Calculations on CoTiO3 (R-3) with MS2 yield a unit cell volume (hexagonal axes, Z = 6) of 306.0 Å³.

With WC, we obtain for tetragonal In2SbSe (P4/mmm, tetragonal) a volume of the conventional unit cell of 103.6 Å³, a number of atoms in the cell of 4 and a volume per atom of 25.90 Å³.

Calculations on In2SBr (C2/m) with r²SCAN+rVV10 yield a volume of the conventional unit cell of 470.2 Å³ and a number of atoms in the cell of 16.

Calculations on rhombohedral KTlBa2Br6 (R3, rhombohedral) with rev-vdW-DF2 yield a unit-cell volume (hexagonal axes) of 1285 Å³ and a number of atoms in the cell of 30.

With HSE06+D3(BJ), we obtain for Sc2OS2 (Cmc21) a conventional cell volume of 313.5 Å³ and a number of formula units Z of 4.

Calculations on NaCl-type barium selenide with optB88-vdW yield a cell volume (8 atoms) of 292.8 Å³ and a volume per atom of 36.60 Å³.

With HSEsol, we obtain for trigonal Cs3AuI2 (P-3m1, trigonal) a unit cell volume of 264.0 Å³, a number of atoms in the cell of 6 and a volume per atom of 44.00 Å³.

Calculations on monoclinic Sc5Nb2O12 (C2/m, monoclinic) with HSE06 yield a conventional cell volume of 437.4 Å³ and a number of formula units Z of 2.

Calculations on orthorhombic MgHgGe (Pnma, orthorhombic) with r²SCAN+rVV10 yield a unit cell volume of 250.0 Å³ and a number of formula units Z of 4.

Calculations on WMoSe4 (Pm) with r²SCAN+D3(BJ) yield a unit cell volume of 492.6 Å³ and a number of formula units Z of 4.

With r²SCAN+D3(BJ), we obtain for trigonal ordered In0.375Ga0.625N (P3m1, trigonal) a volume of the conventional unit cell of 204.7 Å³ and a number of atoms in the cell of 16.

Calculations on SnGeC6 (P-42m) with PET-OMat-S (machine-learned potential) yield a unit cell volume of 76.75 Å³ and a number of atoms in the cell of 8.

With rVV10, we obtain for hexagonal silicon disulfide (SiS2) (P6_3/mmc, hexagonal) a volume of the conventional unit cell of 111.7 Å³ and a number of atoms in the cell of 6.

With MACE-MPA-0 (machine-learned potential), we obtain for MoSi2-type Ti2Pd (I4/mmm, tetragonal) a unit-cell volume of 95.96 Å³, a number of formula units Z of 2 and a volume per atom of 15.99 Å³.

Calculations on tetragonal MgTi2Cu3 (P4/mmm, tetragonal) with PBEsol yield a unit cell volume (Z = 1) of 86.52 Å³.

With PET-OMat-S (machine-learned potential), we obtain for rhombohedral Hf2NbCo9 (R-3m, rhombohedral) a unit cell volume (hexagonal axes, Z = 3) of 458.5 Å³.

With r²SCAN+D3(BJ)-ATM, we obtain for orthorhombic Ta2MoW3 (Cmmm, orthorhombic) a volume of the unit cell of 196.0 Å³ and a number of formula units Z of 2.

Calculations on monoclinic Al2B5 (C2/m, monoclinic) with r2SCAN yield a unit-cell volume (Z = 4) of 245.6 Å³.

With LDA, we obtain for PbSn2Te3 (P-3m1) a unit-cell volume of 186.2 Å³ and a number of atoms in the cell of 6.

Calculations on orthorhombic Ga2Al2As3Sb (Fmm2, orthorhombic) with LDA yield a cell volume (32 atoms) of 758.3 Å³.

Calculations on CuAu-ordered In0.5Ga0.5Sb (P-4m2, tetragonal) with SCAN yield a unit cell volume of 126.4 Å³, a number of atoms in the cell of 4 and a volume per atom of 31.59 Å³.

With CHGNet 0.3.0 (machine-learned potential), we obtain for cubic calcium stannate a unit cell volume (5 atoms) of 67.26 Å³.

Calculations on orthorhombic Cd4Se3Te (Pmm2, orthorhombic) with Stillinger-Weber (force field) yield a unit cell volume of 233.3 Å³ and a number of formula units Z of 1.

Calculations on hexagonal zinc oxide (ZnO) (P6_3mc, hexagonal) with SevenNet-l3i5 (machine-learned potential) yield a unit cell volume of 99.22 Å³ and a number of formula units Z of 4.

With PBE, we obtain for SiZrTa2O8 (P-4m2) a volume of the unit cell (12 atoms) of 129.7 Å³.

Calculations on monoclinic Ag5CuSn2 (Pm, monoclinic) with r2SCAN yield a unit cell volume (16 atoms) of 289.6 Å³.

With PBEsol, we obtain for tetragonal LaLuK2F8 (P4/mmm, tetragonal) a unit cell volume of 376.3 Å³ and a number of atoms in the cell of 24.

With r2SCAN, we obtain for trigonal Co2Ga2Ge (P-3m1, trigonal) a unit-cell volume of 66.40 Å³ and a number of formula units Z of 1.

With r2SCAN, we obtain for hexagonal LaSc2Ni9 (P6_3/mmc, hexagonal) a unit cell volume of 326.4 Å³, a number of formula units Z of 2 and a volume per atom of 13.60 Å³.

With r²SCAN+rVV10, we obtain for trigonal Si2PF11 (P3m1, trigonal) a volume of the unit cell of 215.2 Å³ and a number of atoms in the cell of 14.

With r2SCAN, we obtain for tetragonal LaEuO2Se (I4mm, tetragonal) a unit cell volume of 199.8 Å³, a number of atoms in the cell of 10 and a volume per atom of 19.98 Å³.

With HSEsol, we obtain for cubic Mg26AlSbSe26 (F-43m, cubic) a volume of the conventional unit cell of 5627 Å³, a number of atoms in the cell of 216 and a volume per atom of 26.05 Å³.